First-principles data

compound, space group, functional, remark, result
ScTiCo2, No. 123, r2SCAN meta-GGA, doubtful, volume of the unit cell (Z = 1) 57.54 Å³
beta-lutetium pyrosilicate, -, PET-OMat-S (machine-learned potential), -, volume of the unit cell (22 atoms) 279.2 Å³
PdCuAg2, No. 51, r2SCAN meta-GGA, -, unit cell volume (Z = 2) 122.2 Å³
chromium tantalate, No. 109, r2SCAN+rVV10, -, unit cell volume 258.9 Å³; number of atoms in the cell 24